Calculated properties

tungsten digermanide [No. 62] was studied in HSE06+SOC, where its undoped conductivity over relaxation time (300 K) equals 33 ×10¹⁸ per Ω m s, its undoped conductivity over relaxation time (600 K) equals 35 ×10¹⁸ per Ω m s and its undoped conductivity over relaxation time (900 K) equals 38 ×10¹⁸ per Ω m s.
BaSe2 [C2/c] was studied in r2SCAN+SOC (remark: The undoped crystal's own electrons and holes change the coefficient by 10 μV/K or more up to 10¹⁹ per cm³ at 900 K, and the second set's often at heavier doping and lower temperature too. Those values, of which some even have their sign reversed, hang on the gap, and on giving electrons and holes the same relaxation time. r2SCAN usually makes a gap too narrow. HSE06 gives these bands a gap of 1.58 eV), where its undoped conductivity over relaxation time (best conducting, 600 K) equals 0.0042 ×10¹⁸ per Ω m s, its undoped conductivity over relaxation time (best conducting, 900 K) equals 0.21 ×10¹⁸ per Ω m s, its undoped conductivity over relaxation time (second, 600 K) equals 0.0012 ×10¹⁸ per Ω m s and its undoped conductivity over relaxation time (second, 900 K) equals 0.057 ×10¹⁸ per Ω m s.
Within HSE06+SOC, BaCaMgP2 [No. 36] is found to have a undoped conductivity over relaxation time (900 K) of 0.0010 ×10¹⁸ per Ω m s.
Within r2SCAN+SOC, Ag3NbS4 [No. 215] is found to have a undoped conductivity over relaxation time (900 K) of 0.00016 ×10¹⁸ per Ω m s.